First-principles data

Task: estimate the WC result for CaAgTe2 (P4/mmm).
Answer: cell volume V (Z = 1) 110.2 Å³

Task: estimate the rVV10 result for SbGe2BiSe5 (P3m1).
Answer: unit-cell volume (Z = 1) 244.9 Å³ and volume per atom 27.21 Å³